At the r2SCAN level, the (001) ErOF surface (Pnma) shows a surface energy per unit area of 1.1 J/m2. According to r²SCAN+rVV10, the (0001) surface of LiLaCdTeO6 (R3) has a surface energy per unit area of 0.9 J/m2. According to r2SCAN, the (011) surface of BaLaBiZnO6 (Pc) has a surface energy per unit area of 0.9 J/m2. At the r²SCAN+rVV10 level, the (001) surface of HgIn2Te2 (P21/m) shows a surface energy per unit area of 0.4 J/m2. According to r2SCAN, the (11-20) hexagonal AlPdGd surface has a surface energy per unit area of 1.3 J/m2. According to LDA, the (010) LaSeO3F surface (P-1) (13.4 Å slab) (remark: doubtful: it includes the strain energy of another functional's geometry) has a surface energy per unit area of 0.7 J/m2. At the LDA level, the (110) surface of Ca5Zn4Ga (P4/mmm) (10.2 Å film) (remark: doubtful: it includes the strain energy of another functional's geometry) shows a surface energy per unit area of 0.8 J/m2. According to r2SCAN, the (10-14) rhombohedral CsGeI3 surface has a surface energy per unit area of 0.1 J/m2. According to r2SCAN, the (001) face of Rh-Co compound Rh8Co (I4/mmm) (5.6 Å slab) (remark: not the ground state; doubtful: it includes the strain energy of another functional's geometry) has a surface energy per unit area of 2.5 J/m2. According to r²SCAN+rVV10, the (105) face of Nd-Pt-In compound NdPt2In7 (I4/mmm) has a surface energy per unit area of 1.1 J/m2. According to r²SCAN+U, the (101) face of CoF2 (cobalt fluoride) (P4_2/mnm) (outermost layer F, subsurface Co) has a surface energy per unit area of 0.7 J/m2. At the r²SCAN+rVV10 level, the (10-10) face of Ba2La3Pd9P7 (barium lanthanum palladium phosphide) (P-6) shows a surface energy per unit area of 1.1 J/m2. According to r²SCAN+rVV10, the (001) GeTaS3 surface (Pnma) (outermost layer S (out of TaS2), subsurface Ge, S, TaS (out of TaS2) and TaS2) has a surface energy per unit area of 0.2 J/m2. According to r2SCAN, the (10-12) face of Co2AlSi2 (cobalt aluminum silicide) (P3m1) (spin-unpolarized) has a surface energy per unit area of 2.1 J/m2. At the r2SCAN level, the (10-11) Zr3Pb4GeO12 surface (R3m) shows a surface energy per unit area of 0.9 J/m2. According to r2SCAN, the (001) face of Li-Nb-Ir compound LiNbIr8 (Cm) has a surface energy per unit area of 2.2 J/m2. At the r2SCAN level, the (30-31) face of YPd6Si4 (yttrium palladium silicide) (P-6m2) shows a surface energy per unit area of 1.4 J/m2. According to r2SCAN, the (101) face of Ca-Sc-Pt compound CaSc2Pt3 (P4/mmm) (12.4 Å slab) has a surface energy per unit area of 1.6 J/m2. According to r2SCAN, the (11-22) face of Ti6N5 (titanium nitride) (P6_3/mcm) has a surface energy per unit area of 2.2 J/m2. At the r²SCAN+rVV10 level, the (111) CuSbS2 surface (C2/c) shows a surface energy per unit area of 0.4 J/m2. At the r2SCAN level, the (130) GeS2 surface (Ibam) shows a surface energy per unit area of 0.0 J/m2. According to r2SCAN, the (10-11) face of Y-Ag-Pb compound YAgPb (P-62m) has a surface energy per unit area of 1.0 J/m2. According to r2SCAN, the (30-31) face of Hf-Mo-Ni compound HfMoNi6 (P-6m2) (spin-unpolarized) has a surface energy per unit area of 2.5 J/m2. According to r2SCAN, the (100) face of NaPb2ReO6 (sodium lead rhenium oxide) (Pa-3) has a surface energy per unit area of 0.3 J/m2.